Calculated properties

Within DFT-r2SCAN, Rb$_2$Na$_4$Te$_3$ (space group I4/mmm) is found to have a net moment of 0.00 μB per atom.
Within DFT-r2SCAN, rubidium hexafluorobismuthate (space group Fm-3m) is found to have a net moment of 0.00 μB per atom.
Within DFT-r2SCAN, SrPdZn (space group Pnma) is found to have a net moment of 0.00 μB per atom.
Within DFT-r2SCAN, Na2CaHfH8 (space group I-4) is found to have a net moment of 0.00 μB per atom.
CsBa$_2$HfS$_4$Cl (space group I4/mcm) was studied in r²SCAN+rVV10, where its net moment equals 0.00 μB per atom.
Within DFT-r2SCAN, LaBe$_2$Al (space group Cmmm) is found to have a net moment of 0.00 μB per atom.
Within DFT-r2SCAN, BaNbO$_3$F (space group Cmc2$_1$) is found to have a net moment of 0.00 μB per atom.
Within DFT-HSE06, MgSi$_2$O$_3$(SO$_4$)$_2$ (space group C2) is found to have a net moment of 0.00 μB per atom.
thorium silicate (space group I4$_1$/amd) was studied in DFT-r2SCAN, where its net moment equals 0.00 μB per atom.
Within DFT-r2SCAN, La2NSeF (space group P3m1) is found to have a net moment of 0.00 μB per atom.
Within DFT-r2SCAN, BeAl$_2$S$_4$ (space group I-4) is found to have a net moment of 0.00 μB per atom.
Within r²SCAN+U, Sm2Mn3O8 (space group C2/m) (remark: 4f moments left out; the magnetic order is undecided) is found to have a net moment of 0.85 μB per atom.